compound, symmetry, theory, result, lab value
K2LiScCl6, P21/c, r²SCAN+rVV10, distance to the convex hull 0.0 meV atom⁻¹; cohesion energy 3.95 eV/atom; density 2.36 g/cm³, -
PbMgCd2F8, P2/m, r2SCAN, distance to the convex hull 69 meV atom⁻¹; cohesion energy 3.92 eV/atom; density 5.64 g/cm³; formation energy per atom including spin-orbit coupling -2.745 eV/atom, -
cubic caesium lead bromide, -, r²SCAN+rVV10, distance to the convex hull 36 meV atom⁻¹; cohesion energy 3.12 eV/atom; density 4.73 g/cm³; formation energy per atom including spin-orbit coupling -1.400 eV/atom, "CsPbBr3 (orthorhombic, Pnma): density = 4.86 g/cm³"
CoAlF6, P-1, r²SCAN+U, distance to the convex hull 21 meV atom⁻¹; density 3.71 g/cm³, -